DFT results

WC predicts that rhombohedral tin telluride has a unit cell volume (hexagonal axes, 6 atoms) of 189.8 Å³.

PET-OMat-S (machine-learned potential) gives LuCoMnO4 in R3m a cell volume (hexagonal axes, Z = 3) of 259.9 Å³.

SevenNet-l3i5 (machine-learned potential) gives NbAl in P-3m1, trigonal a unit cell volume (Z = 2) of 69.94 Å³.

DFT (r2SCAN) predicts that InGaO<sub>2</sub> in R-3m, rhombohedral has a unit cell volume (hexagonal axes) of 151.6 Å³ and a number of formula units Z of 3.